[r2SCAN+rVV10 with HSE06 band edges] ordered Sb2Se2.25S0.75 (P-1, No. 2), Se vacancy defect, site 2i at 0.02 0.31 0.79 (remark: further charges may be stable): transition level above valence band (+2/0) = 0.81 eV, transition level below conduction band (+2/0) = 0.67 eV
[r2SCAN with HSE06 band edges] baddeleyite (ZrO2), Zn atom occupying a Zr lattice site (remark: further charges may be stable): transition level above valence band (0/-2) = 1.27 eV, transition level below conduction band (0/-2) = 3.93 eV
[DD-RSH-CAM] AgMg2AlSe4 (I-42m, No. 121), Se vacancy defect: transition level above valence band (+2/0) = 1.76 eV, transition level below conduction band (+2/0) = 1.93 eV, transition level above valence band (0/-1) = 3.39 eV, transition level below conduction band (0/-1) = 0.30 eV
[r2SCAN+rVV10 with HSE06 band edges] Pd(NO3)2 (P21/c, No. 14), Cl atom occupying an O lattice site, site 4e at 0.03 0.19 0.21: transition level above valence band (+1/0) = 0.87 eV, transition level below conduction band (+1/0) = 2.67 eV, transition level above valence band (0/-1) = 2.25 eV, transition level below conduction band (0/-1) = 1.29 eV
[HSE06] Mg2NbN3 (C2/c, No. 15), Ti atom occupying a Nb lattice site (remark: further charges may be stable): transition level above valence band (0/-1) = 0.02 eV, transition level below conduction band (0/-1) = 2.29 eV
[HSE06] Sr3Ta6Si4O26 (P-62m, No. 189), Fe atom occupying a Ta lattice site (remark: further charges may be stable): transition level above valence band (-2/-3) = 4.20 eV, transition level below conduction band (-2/-3) = 0.51 eV
[r2SCAN with HSE06 band edges] PdTiO4 (I41md, No. 109), Ti vacancy defect: transition level above valence band (+1/0) = 1.08 eV, transition level below conduction band (+1/0) = 1.08 eV, transition level above valence band (0/-1) = 1.13 eV, transition level below conduction band (0/-1) = 1.03 eV, transition level above valence band (-3/-4) = 1.55 eV, transition level below conduction band (-3/-4) = 0.61 eV
[HSE06] K7BaY2B15O30 (R32, No. 155), F atom occupying an O lattice site, site 18f at 0.04 0.15 0.63: transition level above valence band (+1/0) = 5.23 eV, transition level below conduction band (+1/0) = 0.94 eV, transition level above valence band (0/-1) = 5.58 eV, transition level below conduction band (0/-1) = 0.60 eV
[HSE06] Sr2GaNbO6 (I4/m), F on O's site, site 8h at 0.22 0.28 0 (remark: further charges may be stable): transition level above valence band (+1/0) = 4.19 eV, transition level below conduction band (+1/0) = 0.76 eV
[r2SCAN+rVV10 with HSE06 band edges] Ga2Te5 (I4/m, No. 87), N atom occupying a Te lattice site, site 8h at 0.19 0.33 0: transition level above valence band (0/-1) = 0.01 eV, transition level below conduction band (0/-1) = 1.50 eV
[HSE06] Sr2TiO(PO4)2 (Cc, No. 9), O vacancy defect, site 4a at 0.0 0.21 0.0 (remark: further charges may be stable): transition level above valence band (+2/+1) = 3.60 eV, transition level below conduction band (+2/+1) = 0.94 eV
[HSE06] Mg2(BO3)F (Pnma, No. 62), Be atom occupying a B lattice site: transition level above valence band (0/-1) = 1.74 eV, transition level below conduction band (0/-1) = 4.80 eV
[HSE06] amorphous O60Sr20Ti20, O interstitial, mean over sites (remark: this method failed its lab check; a learned potential made the glass): transition level above valence band (0/-2) = 2.01 eV, transition level below conduction band (0/-2) = 2.79 eV
[HSE06] PKU-5 (Al4B6O15), interstitial O: transition level above valence band (+1/0) = 0.26 eV, transition level below conduction band (+1/0) = 7.50 eV, transition level above valence band (0/-1) = 2.69 eV, transition level below conduction band (0/-1) = 5.07 eV, transition level above valence band (-1/-2) = 3.40 eV, transition level below conduction band (-1/-2) = 4.36 eV
[HSE06] Nb2O2(SO4)3 (Pna21, No. 33), Ti atom occupying a Nb lattice site, site 4a at 0.12 0.62 0.05 (remark: further charges may be stable): transition level above valence band (+2/+1) = 1.27 eV, transition level below conduction band (+2/+1) = 3.47 eV, transition level above valence band (+1/-1) = 1.43 eV, transition level below conduction band (+1/-1) = 3.31 eV
[r2SCAN+rVV10 with HSE06 band edges] 1T-SnS2, S interstitial (remark: further charges may be stable): transition level above valence band (+4/+2) = 0.82 eV, transition level below conduction band (+4/+2) = 1.50 eV, transition level above valence band (+2/0) = 1.12 eV, transition level below conduction band (+2/0) = 1.20 eV
[r2SCAN with HSE06 band edges] zinc-blende BP (F-43m, No. 216), P-on-B antisite (remark: further charges may be stable): transition level above valence band (+2/+1) = 1.10 eV, transition level below conduction band (+2/+1) = 0.86 eV, transition level above valence band (+1/0) = 1.88 eV, transition level below conduction band (+1/0) = 0.09 eV
[r2SCAN with HSE06 band edges] MgTeO4 (P2/c), interstitial Te: transition level above valence band (+2/+1) = 3.39 eV, transition level below conduction band (+2/+1) = 0.23 eV, transition level above valence band (+1/0) = 3.56 eV, transition level below conduction band (+1/0) = 0.06 eV
[HSE06] Zn3BeS4 (I-42m, No. 121), Zn-on-S antisite: transition level above valence band (-1/-2) = 3.78 eV, transition level below conduction band (-1/-2) = 0.22 eV
[r2SCAN with HSE06 band edges] orthorhombic Y2TiO5 (Pnma), Nb on Ti's site: transition level above valence band (+1/0) = 4.17 eV, transition level above valence band (0/-1) = 4.87 eV
[r2SCAN with HSE06 band edges] wurtzite GaP (P63mc, No. 186), Sn atom occupying a Ga lattice site: transition level above valence band (+1/0) = 1.93 eV, transition level below conduction band (+1/0) = 0.23 eV, transition level above valence band (0/-1) = 2.00 eV, transition level below conduction band (0/-1) = 0.17 eV [measured: GaP (zincblende, F-43m): defect level below the conduction band = 0.072 eV (for Sn, donor, Ga site), defect level below the conduction band = 65 meV (for Sn, donor)]
[HSE06] defect zinc-blende Si3P4, P-on-Si antisite (remark: further charges may be stable): transition level above valence band (+1/0) = 0.97 eV, transition level below conduction band (+1/0) = 0.04 eV
[HSE06] Hg2P2O7·2H2O (P-1, No. 2), Ag atom occupying a Hg lattice site, site 2i at 0.19 0.23 0.02: transition level above valence band (+1/0) = 0.19 eV, transition level below conduction band (+1/0) = 3.58 eV, transition level above valence band (0/-1) = 1.69 eV, transition level below conduction band (0/-1) = 2.09 eV
[r2SCAN+rVV10 with HSE06 band edges] PtP2S6 (C2, No. 5), O atom occupying a S lattice site, site 4c at 0.24 -0.0 0.76: transition level above valence band (0/-1) = 1.49 eV, transition level below conduction band (0/-1) = 0.42 eV
[HSE06] amorphous Hf18.18N18.18O45.45Si18.18, As atom occupying a Si site, mean over sites (remark: this method failed its lab check in oxides; a learned potential made the glass): transition level above valence band (+1/0) = 2.98 eV, transition level below conduction band (+1/0) = 1.41 eV, transition level above valence band (0/-1) = 1.12 eV, transition level below conduction band (0/-1) = 3.26 eV, transition level above valence band (+1/-1) = 2.05 eV, transition level below conduction band (+1/-1) = 2.34 eV
[r2SCAN with HSE06 band edges] PbFCl-type NdSF, Mg atom occupying a Nd lattice site (remark: further charges may be stable; 4f levels left out): transition level above valence band (0/-1) = 0.42 eV, transition level below conduction band (0/-1) = 1.74 eV
[HSE06] Ca5Ga2Sb6 (Pbam, No. 55), Te atom occupying a Sb lattice site, site 4h at 0.16 0.09 0.5: transition level above valence band (+1/0) = 0.36 eV, transition level below conduction band (+1/0) = 0.01 eV
[r2SCAN with HSE06 band edges] YAl3N4 (Cm, No. 8), Y vacancy defect (remark: further charges may be stable): transition level above valence band (-2/-3) = 3.04 eV, transition level below conduction band (-2/-3) = 0.67 eV
[r2SCAN with HSE06 band edges] AlTaO4 (Pbcn, No. 60), Cl atom occupying an O lattice site, site 8d at 0.23 0.19 0.08 (remark: further charges may be stable): transition level above valence band (+1/0) = 4.42 eV, transition level below conduction band (+1/0) = 0.54 eV
[PBE0] monoclinic HfO2, Ca-Sc pair (Ca(Hf)–Sc(Hf)) (remark: the host may rearrange around Ca_Hf–Sc_Hf(0); the host may rearrange around Ca_Hf–Sc_Hf(-1)): transition level above valence band (0/-1) = 1.30 eV
[HSE06] Cu2O (Pn-3m, No. 224), Na-H pair (Na(Cu)–H(i)) (remark: Na_Cu–H_i(-1) is lower with its parts further apart): transition level above valence band (0/-1) = 1.55 eV, transition level below conduction band (0/-1) = 0.48 eV
[PBE0] zincite (ZnO), N-vacancy pair (N(O)–Vac(Zn)) (remark: N_O–v_Zn(+3) can rearrange into a lower defect; N_O–v_Zn can rearrange into a lower defect): transition level above valence band (+3/+1) = 1.57 eV